Calculated properties

r2SCAN and r2SCAN+rVV10 predicts that ordered Sr0.75Ca0.25Te [Cmmm] has an ωLO,max of 195 1/cm.

r2SCAN+rVV10 and HSE06 predicts that Cu(IO3)(OH) [Pnma] has an ωLO,max of 3410 1/cm.

DFT-r2SCAN gives Sr3InN3 [P6_3/m] an ωLO,max of 569 1/cm.

r2SCAN+U and HSE06 gives Ag2Mn3V3O12 [C2/c] an ωLO,max of 889 1/cm.

r2SCAN and r2SCAN+rVV10 gives CdBe4Te5 [I-4m2] an ωLO,max of 504 1/cm.

r2SCAN+U and HSE06 gives Mg5CoO6 [C2/m] an ωLO,max of 700 1/cm.

DFT-r2SCAN gives CsAsOF4 [P21/c] an ωLO,max of 733 1/cm.

DFT-r2SCAN gives NASICON-type RbSn2(PO4)3 an ωLO,max of 1223 1/cm.

r2SCAN and r2SCAN+rVV10 predicts that AuAlTe2 [Ibam] has an ωLO,max of 327 1/cm.

DFT-r2SCAN predicts that SrSeO3 [Pnma] has an ωLO,max of 821 1/cm.

r2SCAN and r2SCAN+rVV10 predicts that HfSnSe3 [Pnma] has an ωLO,max of 223 1/cm.

r2SCAN+U and HSE06 gives CaMn2(P2O7)2 [P1] an ωLO,max of 1298 1/cm.